Calculated properties

LDA run on NaSr2O6I [#225] finished: unit cell volume (40 atoms) = 511.4 Å³